First-principles data

## lanthanum(III) selenide [Pnma]
r²SCAN+rVV10 results
m_e*: 0.57 m0

## Ca3BeO [Pm-3m]
DFT (r2SCAN) results
magnetization M: 0.00 μB/atom

## Ti6C3O2 [C2/m]
DFT (r2SCAN) results
crystallographic density D_x: 4.98 g cm⁻³
E_hull (compound itself excluded from the hull): -40 meV/atom
atomization energy per atom: 6.83 eV/atom
DOS at the Fermi level: 0.31 per eV per atom

## CaMg2Zn9 [R-3m]
DFT (r2SCAN) results
ω_p: 5.13 eV
square root of the mean-square Fermi velocity: 7.78 ×10⁵ m/s
ρ·λ: 15.8 ×10⁻¹⁶ Ω m²
ω_p,min: 5.05 eV
ħω_p (max): 5.29 eV
product of resistivity and electron mean free path along the most favourable axis: 15.7 ×10⁻¹⁶ Ω m²